DFT results

scheelite-type CaSeO4, H interstitial (H_i)
functional: r2SCAN with HSE06 band edges
zero phonon line (hole capture at charge 0): 3.24 eV
relaxation energy (hole capture at charge 0): 1.93 eV
mean phonon energy (hole capture at charge 0): 48 meV
lower bound on the Huang Rhys factor (hole capture at charge 0): 40.3
classical barrier to nonradiative capture (hole capture at charge 0): 0.22 eV
emission peak if radiative (hole capture at charge 0): 1.31 eV

Ca2LaNbO6 in R3, F dopant on an O site (F_O), Wyckoff site 9b, x = 0.07, y = 0.67, z = 0.28
functional: r2SCAN with HSE06 band edges
remark: further charges may be stable
zero phonon line (hole capture at charge 0): 4.27 eV
relaxation energy (hole capture at charge 0): 0.99 eV
mean phonon energy (hole capture at charge 0): 76 meV
lower bound on the Huang Rhys factor (hole capture at charge 0): 13.1
classical barrier to nonradiative capture (hole capture at charge 0): 2.71 eV
emission peak if radiative (hole capture at charge 0): 3.28 eV

ScIn(BO3)2 in R-3, B vacancy (V_B)
functional: r2SCAN with HSE06 band edges
zero phonon line (hole capture at charge -3): 3.19 eV
relaxation energy (hole capture at charge -3): 0.84 eV
mean phonon energy (hole capture at charge -3): 63 meV
lower bound on the Huang Rhys factor (hole capture at charge -3): 13.4
classical barrier to nonradiative capture (hole capture at charge -3): 1.65 eV
emission peak if radiative (hole capture at charge -3): 2.36 eV

C9H10N4S2 in P-1, Si dopant on a N site (Si_N), on the 2i (0.28, 0.49, 0.97) site
functional: r2SCAN+rVV10 with HSE06 band edges
zero phonon line (hole capture at charge -1): 2.41 eV
relaxation energy (hole capture at charge -1): 0.70 eV
mean phonon energy (hole capture at charge -1): 73 meV
classical barrier to nonradiative capture (hole capture at charge -1): 1.03 eV
emission peak if radiative (hole capture at charge -1): 1.71 eV
emission width at 300 K (hole capture at charge -1): 0.57 eV

LaAsO4 in I41/a, Cl on O's site
functional: r2SCAN with HSE06 band edges
zero phonon line (hole capture at charge -1): 3.74 eV
relaxation energy (hole capture at charge -1): 1.37 eV
mean phonon energy (hole capture at charge -1): 60 meV
lower bound on the Huang Rhys factor (hole capture at charge -1): 22.6
classical barrier to nonradiative capture (hole capture at charge -1): 1.03 eV
emission peak if radiative (hole capture at charge -1): 2.37 eV

CsHoCdTe3 in Cmcm, Mn dopant on a Ho site (Mn_Ho)
functional: r2SCAN+rVV10 with HSE06 band edges
zero phonon line (electron capture at charge 0): 1.61 eV
relaxation energy (electron capture at charge 0): 0.46 eV
mean phonon energy (electron capture at charge 0): 13 meV
emission peak if radiative (electron capture at charge 0): 1.16 eV

Ga4SnS7 in Pc, Ga on Sn's site
functional: r2SCAN with HSE06 band edges
remark: further charges may be stable
zero phonon line (electron capture at charge 0): 1.81 eV
relaxation energy (electron capture at charge 0): 1.13 eV
mean phonon energy (electron capture at charge 0): 26 meV
lower bound on the Huang Rhys factor (electron capture at charge 0): 43.0
classical barrier to nonradiative capture (electron capture at charge 0): 0.10 eV
emission peak if radiative (electron capture at charge 0): 0.68 eV

Mg2CdS3 in Fdd2, Cd vacancy
functional: r2SCAN with HSE06 band edges
remark: further charges may be stable
zero phonon line (electron capture at charge -1): 1.47 eV
relaxation energy (electron capture at charge -1): 0.60 eV
mean phonon energy (electron capture at charge -1): 36 meV
lower bound on the Huang Rhys factor (electron capture at charge -1): 16.7
classical barrier to nonradiative capture (electron capture at charge -1): 0.31 eV
emission peak if radiative (electron capture at charge -1): 0.87 eV